First-principles data

r²SCAN predicts that tetragonal Ba₂ZrO₂Se₂ (I4/mmm) has a bulk modulus B_0 of 70 GPa.

EAM (force field) predicts that monoclinic Pt₂Pd₅ (C2/m) has a bulk modulus B_0 of 242 GPa.

r²SCAN predicts that tetragonal Ag₉Au₂Zn (P4/mmm) has a bulk modulus B_0 of 111 GPa.

r2SCAN+U predicts that orthorhombic Co₂AlO₄ (Imma) has a bulk modulus B_0 of 212 GPa.

r2SCAN+rVV10 predicts that MnTaS4 (C2/m) has a bulk modulus B_0 of 38 GPa.

r2SCAN+rVV10 predicts that Sc5Ga2Sb (Cmcm) has a bulk modulus B_0 of 80 GPa.

PET-OMAD, Reuss's bound at 300 K, on a structure that the potential relaxed and DFT didn't predicts that rock-salt SnTe (Fm-3m) has a bulk modulus B_0 of 40 GPa. Measurements on SnTe (Fm-3m) find a bulk modulus of 44.7 GPa (cubic, single crystal, 150 K, from single-crystal elastic constants).

r²SCAN predicts that La3Zn2In4 (C2/m) has a bulk modulus B_0 of 58 GPa.

r2SCAN+rVV10 gives monoclinic La₆RhP₂S₃ (C2/m) a bulk modulus B_0 of 80 GPa.

r²SCAN predicts that tetragonal Y₄Ag₃Zn (P4/mmm) has a bulk modulus B_0 of 70 GPa.

HISS+SOC gives tetragonal K₂Ca₂SbBi (P4mm) a bulk modulus B_0 of 19 GPa.

GGA-PBEsol gives rhombohedral ScRhZn₃Cd (R3m) a bulk modulus B_0 of 120 GPa.

r²SCAN predicts that monoclinic Ba₄LaPd₃O₁₂ (C2/m) has a bulk modulus B_0 of 103 GPa.

r²SCAN predicts that orthorhombic Zr₃ZnO (Cmcm) has a bulk modulus B_0 of 143 GPa.

r²SCAN gives CoIn3 (P42/mnm) a bulk modulus B_0 of 83 GPa.

r²SCAN gives Li3VO4 (I-42m) a bulk modulus B_0 of 71 GPa.

r2SCAN+U gives triclinic CaFe₂(SeO₃)₄ (P1) a bulk modulus B_0 of 59 GPa.

r2SCAN+rVV10 gives tetragonal LiAlGe₂As₄ (I4̄) a bulk modulus B_0 of 61 GPa.

r²SCAN gives cubic TiFeRuSn (F4̄3m) a bulk modulus B_0 of 177 GPa.

r²SCAN predicts that tetragonal Ti₄TaTe₄ (I4/m) has a bulk modulus B_0 of 48 GPa.

r²SCAN gives orthorhombic LuIrGe (Pnma) a bulk modulus B_0 of 157 GPa.

GGA-PBEsol gives orthorhombic CaLaInSn (Amm2) a bulk modulus B_0 of 49 GPa.

r²SCAN gives trigonal TiFe₂Ir₃ (P3̄m1) a bulk modulus B_0 of 240 GPa.

r²SCAN predicts that Hf3Ni2Pd2As4 (Pm) has a bulk modulus B_0 of 142 GPa.

GGA-PBEsol gives monoclinic GeHfO₃ (P2₁/m) a bulk modulus B_0 of 94 GPa.

GGA-PBEsol gives rhombohedral K₂LiSb (R3m) a bulk modulus B_0 of 12 GPa.

r²SCAN predicts that tetragonal Ti₂MoMn₃ (P4/mmm) has a bulk modulus B_0 of 188 GPa.

r2SCAN+rVV10 predicts that Ba2SrS3 (P-3m1) has a bulk modulus B_0 of 49 GPa.

r²SCAN predicts that MgFe6Ge6 (P6/mmm) has a bulk modulus B_0 of 127 GPa.

PET-OMAD-S (machine-learned potential) gives rhombohedral Ta₂VMo₃ (R3̄m) a bulk modulus B_0 of 220 GPa.

r²SCAN gives tetragonal FeNiAl₂ (P4/mmm) a bulk modulus B_0 of 141 GPa.

GGA-PBEsol predicts that tetragonal Fe₂Al₃ (I4/mmm) has a bulk modulus B_0 of 166 GPa.